Computed values

Ir3RuO8 (Immm) by r²SCAN => unit cell volume (24 atoms) 253.3 Å³
Ba2CoAlF9 (P2_1) by PBE+U => unit-cell volume (26 atoms) 381.4 Å³, volume per atom 14.67 Å³
MgZn2AsClI2 (Pm) by GGA-PBEsol => unit cell volume (Z = 1) 204.8 Å³
NaMn2SbTe (P3m1) by r²SCAN+rVV10 => volume of the conventional unit cell (Z = 1) 132.2 Å³
V2GaB (P63/mmc) by BEEF-vdW => unit cell volume 100.9 Å³, number of atoms in the cell 8
ReNiOs (P21/m) by r²SCAN => unit cell volume (6 atoms) 78.30 Å³, volume per atom 13.05 Å³
NaLiBi2Se4 (P4mm) by PET-OMat-S (machine-learned potential) => cell volume V 216.6 Å³, number of formula units Z 1
FeS (P63/mmc) by PET-OMat-S (machine-learned potential) (remark: doubtful: it relaxed to a cell whose proportions differ from the given one's by over 8%) => unit cell volume (Z = 2) 56.54 Å³
Ag9InSbBi (P3m1) by PET-OMAD-S (machine-learned potential) => unit cell volume (Z = 1) 224.3 Å³
Sc2Se3 (Immm) by LDA => volume of the unit cell (10 atoms) 226.0 Å³, volume per atom 22.60 Å³
BaPbHf2O6 (P4/mmm) by r²SCAN+rVV10 => volume of the unit cell 142.2 Å³, number of atoms in the cell 10, volume per atom 14.22 Å³
KRuP (P4/nmm) by r²SCAN => unit cell volume 168.7 Å³, number of formula units Z 2
Cu2Hg2SnO5 (P-1) by r²SCAN+rVV10 => volume of the unit cell (Z = 2) 290.0 Å³, volume per atom 14.50 Å³
PdCd2Au (Fmmm) by PET-MAD-S 1.6 (machine-learned potential) => volume of the unit cell (16 atoms) 283.7 Å³, volume per atom 17.73 Å³
VSn2Se6 (P-31m) by LDA (remark: not the ground state; doubtful) => unit cell volume 203.7 Å³, number of formula units Z 1, volume per atom 22.64 Å³
TiTaRu2Al4 (P4mm) by optB86b-vdW => unit cell volume 126.0 Å³, number of atoms in the cell 8